First-principles data

1. ZrSbAs (P2/m, No. 10): r²SCAN total spin moment per formula unit 0.00 μB